Calculated properties

| crystal | space group | functional | result |
|---|---|---|---|
| C2MgSbV4 | P-6m2 | DFT (r2SCAN) | cell volume 108.7 Å³; number of formula units Z 1; volume per atom 13.58 Å³ |
| Ca4CdS6Sr | C2/m | DFT (r2SCAN) | unit cell volume 561.3 Å³; number of formula units Z 2 |
| CoCsH6Li2 | Cmmm | DFT-PBE | volume of the unit cell 260.4 Å³; number of atoms in the cell 20 |
| CdZn3Se3Te | Imm2 | hybrid DFT (HSE06) | unit cell volume 831.0 Å³; number of formula units Z 4 |
| Mn3Te4Zn | P-3m1 | PET-OMat-S (machine-learned potential) | cell volume V 188.1 Å³; number of atoms in the cell 8; volume per atom 23.52 Å³ |
| AlBSb2 | P3m1 | PET-MAD-S 1.6 (machine-learned potential) | unit cell volume 281.9 Å³; number of atoms in the cell 12 |
| In2O8SnV3 | Cc | PBE+U | conventional cell volume 724.1 Å³; number of formula units Z 4 |
| BaS3Ta | P6_3/mmc | PET-OMAD-S (machine-learned potential) | unit-cell volume (10 atoms) 226.1 Å³ |
| Cd4SnSe5 | I4/mmm | DFT-PBEsol | volume of the unit cell 460.3 Å³; number of atoms in the cell 20 |
| AsRuTa | F-43m | SCAN | unit cell volume (Z = 4) 204.6 Å³ |
| L12 MnNi3 | Pm-3m | DFT-PBEsol | cell volume V 43.05 Å³; number of formula units Z 1 |
| Li2MgO3Ti | R3m | DFT (r2SCAN) | unit cell volume (hexagonal axes) 186.1 Å³; number of atoms in the cell 21 |